Computed values

ordered Cd₀.₂₅Zn₀.₅Hg₀.₂₅S (#82) was studied in PET-MAD-S 1.6 (machine-learned potential), where its bulk modulus equals 66 GPa.

Co₄Al₃Si (#123) was studied in MACE-MPA-0 (machine-learned potential), where its bulk modulus equals 202 GPa.

Within r2SCAN+U, SrCu₃O₄ (#65) is found to have a bulk modulus of 99 GPa.

Mg₁₃Ir (#12) was studied in r²SCAN, where its bulk modulus equals 49 GPa.

Rh₃Bi₂S₂ (#166) was studied in r²SCAN, where its bulk modulus equals 105 GPa.

Ti₃TeSe₅ (#157) was studied in HSE06+D3(BJ), where its bulk modulus equals 43 GPa.

Sr₄CdAg₃In₄ (#6) was studied in GGA-PBEsol, where its bulk modulus equals 45 GPa.

Pr2Zn2Al4SiGe (Amm2) was studied in PET-OMat-S (machine-learned potential), where its bulk modulus equals 75 GPa.

Within r2SCAN+rVV10, Pr₃SbTe₂ (#71) is found to have a bulk modulus of 62 GPa.

AgPtGaO₄ (#74) was studied in r²SCAN, where its bulk modulus equals 163 GPa.

Within SevenNet-l3i5 (machine-learned potential), MoTiAl₂ (#123) (remark: doubtful: the cell is unstable against strain in DFT) is found to have a bulk modulus of 140 GPa.

Within r²SCAN, Ca₃Cu₂In₃ (#12) is found to have a bulk modulus of 43 GPa.

Ta₂GeC (#160) was studied in r²SCAN, where its bulk modulus equals 229 GPa.

TaZnAl (Amm2) was studied in r²SCAN, where its bulk modulus equals 168 GPa.

barium hexatitanate (#2) was studied in r²SCAN, where its bulk modulus equals 137 GPa.

Within r²SCAN, SrNiSn₃ (#107) is found to have a bulk modulus of 65 GPa.